Calculated properties

Q: What does r²SCAN+rVV10 give for orthorhombic C$_{8}$H$_{6}$Br$_{2}$N$_{2}$S in Pca2$_{1}$, orthorhombic?
A: The shortest C–H distance is 1.08 Å, the shortest C–N distance is 1.31 Å, the shortest C–S distance is 1.70 Å and the shortest C–Br distance is 1.98 Å.

Task: estimate the r²SCAN+rVV10 result for monoclinic C$_{10}$H$_{16}$I$_{2}$N$_{2}$O$_{2}$ in P2$_{1}$/c, monoclinic.
Answer: shortest H–O distance 0.98 Å, shortest H–N distance 1.04 Å, shortest C–H distance 1.08 Å, nearest-neighbour C–C distance 1.37 Å and shortest H–I distance 2.48 Å

Q: What does r2SCAN meta-GGA give for hexagonal As$_{3}$Ti$_{3}$V$_{2}$ in P6$_{3}$/mcm, hexagonal?
A: The shortest Ti–As distance is 2.52 Å and the nearest-neighbour V–V distance is 2.52 Å.

Q: What does r2SCAN meta-GGA give for tetragonal Cd$_{2}$Cs$_{2}$F$_{7}$Tl in I4/mmm, tetragonal?
A: The shortest Cd–F distance is 2.20 Å, the shortest Cs–F distance is 2.99 Å and the shortest Tl–F distance is 3.09 Å.

Q: What does r2SCAN meta-GGA give for ZnVO3 in P-1?
A: The shortest V–O distance is 1.72 Å and the shortest Zn–O distance is 1.92 Å.

Q: What does r²SCAN+rVV10 give for rhombohedral C$_{3}$H$_{9}$B$_{3}$Cl$_{9}$N$_{3}$Si$_{3}$ in R3c, rhombohedral?
A: The shortest N–H distance is 1.01 Å, the shortest C–H distance is 1.09 Å, the shortest B–N distance is 1.43 Å, the shortest Si–C distance is 1.83 Å and the shortest Si–Cl distance is 2.04 Å.

Q: What does r²SCAN+rVV10 give for monoclinic CuIn$_{2}$Se$_{4}$ in C2/m, monoclinic?
A: The shortest Cu–Se distance is 2.50 Å and the shortest In–Se distance is 2.58 Å.

Task: estimate the r2SCAN meta-GGA result for orthorhombic Cu$_{4}$Nb$_{3}$Si$_{4}$ in Immm, orthorhombic.
Answer: shortest Cu–Si distance 2.29 Å and shortest Nb–Si distance 2.68 Å

Q: What does r2SCAN meta-GGA give for monoclinic Al$_{4}$PdRh in C2/m, monoclinic?
A: The shortest Rh–Al distance is 2.62 Å and the shortest Pd–Al distance is 2.67 Å.

Task: estimate the r2SCAN meta-GGA result for orthorhombic LiO$_{4}$RhZr in Imma, orthorhombic.
Answer: shortest Li–O distance 1.95 Å, shortest Rh–O distance 2.07 Å and shortest Zr–O distance 2.11 Å

Task: estimate the r²SCAN+rVV10 result for orthorhombic AsRhSr$_{2}$ in Amm2, orthorhombic.
Answer: shortest Rh–As distance 2.47 Å, shortest Sr–Rh distance 3.02 Å and shortest Sr–As distance 3.03 Å

Task: estimate the r2SCAN meta-GGA result for Cu5ZnO8 in F-43m.
Answer: shortest Cu–O distance 1.93 Å and shortest Zn–O distance 1.94 Å

Q: What does r2SCAN meta-GGA give for cubic Co$_{3}$Ge$_{7}$ in Im-3m, cubic?
A: The shortest Co–Ge distance is 2.45 Å.

Q: What does r2SCAN meta-GGA give for tetragonal NiPd$_{3}$S$_{4}$ in P4$_{2}$/m, tetragonal?
A: The shortest Ni–S distance is 2.19 Å and the shortest Pd–S distance is 2.34 Å.

Q: What does r²SCAN+rVV10 give for cubic cesium europium trichloride?
A: The shortest Eu–Cl distance is 2.79 Å and the shortest Cs–Cl distance is 3.95 Å.

Task: estimate the r2SCAN meta-GGA result for monoclinic Mg$_{3}$MoN$_{4}$ in C2/m, monoclinic.
Answer: shortest Mo–N distance 1.84 Å and shortest Mg–N distance 2.05 Å